Simulation summary

We ran r²SCAN on GeSiON₂ (space group Cm, no. 8) (remark: signs depend on the cell's orientation) and found that its ionic contribution to the electro-optic coefficient r13 is 0.69 pm/V, its ionic contribution to the electro-optic coefficient r33 is -0.01 pm/V, its ionic contribution to the electro-optic coefficient r51 is 0.21 pm/V, its ionic contribution to the electro-optic coefficient r11 is 0.00 pm/V, its ionic contribution to the electro-optic coefficient r23 is -0.10 pm/V and its ionic contribution to the electro-optic coefficient r42 is -0.04 pm/V. When Ca₂ZnAs₂ (space group Cmc2₁, no. 36) is calculated with r²SCAN (remark: signs depend on the cell's orientation), the ionic contribution to the electro-optic coefficient r33 is -0.36 pm/V, the ionic contribution to the electro-optic coefficient r23 is 0.49 pm/V, the ionic contribution to the electro-optic coefficient r51 is -0.10 pm/V, the ionic contribution to the electro-optic coefficient r13 is 0.37 pm/V and the ionic contribution to the electro-optic coefficient r42 is -0.38 pm/V. When beta-AgVO3 (space group Cm) is calculated with r²SCAN (remark: signs depend on the cell's orientation), the ionic contribution to the electro-optic coefficient r31 is -1.50 pm/V, the ionic contribution to the electro-optic coefficient r62 is 0.62 pm/V, the ionic contribution to the electro-optic coefficient r51 is 0.76 pm/V, the ionic contribution to the electro-optic coefficient r42 is -1.14 pm/V, the ionic contribution to the electro-optic coefficient r33 is 0.23 pm/V and the ionic contribution to the electro-optic coefficient r21 is -0.22 pm/V. We ran r²SCAN on Zr3TiO8 (space group I-42m) (remark: signs depend on the cell's orientation) and found that its ionic contribution to the electro-optic coefficient r41 is -2.09 pm/V and its ionic contribution to the electro-optic coefficient r63 is 0.11 pm/V. We ran r2SCAN and r2SCAN+rVV10 on BaSrAuBi (space group F-43m) (remark: signs depend on the cell's orientation) and found that its ionic contribution to the electro-optic coefficient r41 is 0.58 pm/V. We ran r2SCAN and r2SCAN+rVV10 on MgZnTe₂ (space group P4̄m2, no. 115) (remark: signs depend on the cell's orientation) and found that its ionic contribution to the electro-optic coefficient r13 is 0.17 pm/V and its ionic contribution to the electro-optic coefficient r51 is -0.12 pm/V. When Zn₅TeSe₄ (space group I4̄m2, no. 119) is calculated with r²SCAN (remark: signs depend on the cell's orientation), the ionic contribution to the electro-optic coefficient r51 is 0.18 pm/V and the ionic contribution to the electro-optic coefficient r13 is 0.15 pm/V. We ran r²SCAN on wurtzite-derived Mg2SbN3 (space group Cmc21) (remark: signs depend on the cell's orientation) and found that its ionic contribution to the electro-optic coefficient r33 is 2.12 pm/V, its ionic contribution to the electro-optic coefficient r23 is -0.50 pm/V, its ionic contribution to the electro-optic coefficient r42 is -0.44 pm/V, its ionic contribution to the electro-optic coefficient r51 is -0.48 pm/V and its ionic contribution to the electro-optic coefficient r13 is -0.55 pm/V. When SrCu₂GeS₄ (space group P3₂21, no. 154) is calculated with r²SCAN (remark: signs depend on the cell's orientation), the ionic contribution to the electro-optic coefficient r11 is -0.60 pm/V and the ionic contribution to the electro-optic coefficient r41 is 0.18 pm/V. When Ag₂HgSiSe₃S (space group Cm, no. 8) is calculated with r2SCAN and r2SCAN+rVV10 (remark: signs depend on the cell's orientation), the ionic contribution to the electro-optic coefficient r11 is 6.54 pm/V, the ionic contribution to the electro-optic coefficient r51 is 5.50 pm/V, the ionic contribution to the electro-optic coefficient r13 is 4.87 pm/V, the ionic contribution to the electro-optic coefficient r31 is 2.04 pm/V, the ionic contribution to the electro-optic coefficient r53 is 0.93 pm/V and the ionic contribution to the electro-optic coefficient r23 is -2.05 pm/V. When junitoite (CaZn₂Si₂O₇·H₂O) is calculated with r²SCAN (remark: signs depend on the cell's orientation), the ionic contribution to the electro-optic coefficient r13 is -0.49 pm/V, the ionic contribution to the electro-optic coefficient r42 is 0.23 pm/V, the ionic contribution to the electro-optic coefficient r33 is -0.23 pm/V, the ionic contribution to the electro-optic coefficient r23 is -0.20 pm/V and the ionic contribution to the electro-optic coefficient r51 is 0.26 pm/V. When NaZn(CO₃)(OH) (space group Pc, no. 7) is calculated with r²SCAN (remark: signs depend on the cell's orientation), the ionic contribution to the electro-optic coefficient r23 is 2.14 pm/V, the ionic contribution to the electro-optic coefficient r42 is 1.35 pm/V, the ionic contribution to the electro-optic coefficient r33 is -1.62 pm/V, the ionic contribution to the electro-optic coefficient r62 is 1.02 pm/V, the ionic contribution to the electro-optic coefficient r21 is 1.04 pm/V and the ionic contribution to the electro-optic coefficient r13 is 0.98 pm/V. When SrTeSe2 (space group Pm) is calculated with r2SCAN and r2SCAN+rVV10 (remark: signs depend on the cell's orientation), the ionic contribution to the electro-optic coefficient r33 is 49.2 pm/V, the ionic contribution to the electro-optic coefficient r23 is 31.8 pm/V, the ionic contribution to the electro-optic coefficient r42 is 17.9 pm/V, the ionic contribution to the electro-optic coefficient r53 is -12.2 pm/V, the ionic contribution to the electro-optic coefficient r11 is -0.08 pm/V and the ionic contribution to the electro-optic coefficient r13 is -4.18 pm/V. When 3R β-CuSCN (space group R3m) is calculated with r²SCAN (remark: signs depend on the cell's orientation), the ionic contribution to the electro-optic coefficient r33 is -0.92 pm/V, the ionic contribution to the electro-optic coefficient r13 is 0.27 pm/V, the ionic contribution to the electro-optic coefficient r51 is -0.16 pm/V and the ionic contribution to the electro-optic coefficient r22 is -1.19 pm/V. When CuCo₄GaS₈ (space group F4̄3m, no. 216) is calculated with r²SCAN (remark: signs depend on the cell's orientation), the ionic contribution to the electro-optic coefficient r41 is -0.13 pm/V. We ran r²SCAN on La₃MgAlS₇ (space group P6₃, no. 173) (remark: signs depend on the cell's orientation) and found that its ionic contribution to the electro-optic coefficient r13 is -1.93 pm/V, its ionic contribution to the electro-optic coefficient r33 is 1.08 pm/V, its ionic contribution to the electro-optic coefficient r51 is -0.23 pm/V and its ionic contribution to the electro-optic coefficient r41 is -0.08 pm/V. When Bi₂ScInO₆ (space group R3, no. 146) is calculated with r²SCAN (remark: signs depend on the cell's orientation), the ionic contribution to the electro-optic coefficient r33 is 10.1 pm/V, the ionic contribution to the electro-optic coefficient r13 is 9.08 pm/V, the ionic contribution to the electro-optic coefficient r51 is 8.97 pm/V, the ionic contribution to the electro-optic coefficient r22 is 4.26 pm/V, the ionic contribution to the electro-optic coefficient r11 is -0.84 pm/V and the ionic contribution to the electro-optic coefficient r41 is -0.63 pm/V. When BaSrPdO₃ (space group Imm2, no. 44) is calculated with r²SCAN (remark: signs depend on the cell's orientation), the ionic contribution to the electro-optic coefficient r23 is 4.39 pm/V, the ionic contribution to the electro-optic coefficient r33 is 1.18 pm/V, the ionic contribution to the electro-optic coefficient r42 is -0.48 pm/V, the ionic contribution to the electro-optic coefficient r51 is 0.38 pm/V and the ionic contribution to the electro-optic coefficient r13 is 0.44 pm/V. We ran r2SCAN and r2SCAN+rVV10 on CdZnTe₂ (space group P3m1, no. 156) (remark: signs depend on the cell's orientation) and found that its ionic contribution to the electro-optic coefficient r33 is -0.46 pm/V, its ionic contribution to the electro-optic coefficient r51 is 0.40 pm/V, its ionic contribution to the electro-optic coefficient r13 is 0.33 pm/V and its ionic contribution to the electro-optic coefficient r22 is -0.16 pm/V. When CaAsP (space group C2, no. 5) is calculated with r²SCAN (remark: signs depend on the cell's orientation), the ionic contribution to the electro-optic coefficient r63 is 0.41 pm/V, the ionic contribution to the electro-optic coefficient r22 is 1.39 pm/V, the ionic contribution to the electro-optic coefficient r12 is 0.71 pm/V, the ionic contribution to the electro-optic coefficient r61 is 0.51 pm/V, the ionic contribution to the electro-optic coefficient r32 is 0.13 pm/V and the ionic contribution to the electro-optic coefficient r41 is -0.11 pm/V. When zinc(II) sulfide (ZnS) (space group P3m1, no. 156) is calculated with r²SCAN (remark: signs depend on the cell's orientation), the ionic contribution to the electro-optic coefficient r33 is -0.51 pm/V, the ionic contribution to the electro-optic coefficient r22 is 0.28 pm/V, the ionic contribution to the electro-optic coefficient r13 is 0.27 pm/V and the ionic contribution to the electro-optic coefficient r51 is 0.27 pm/V.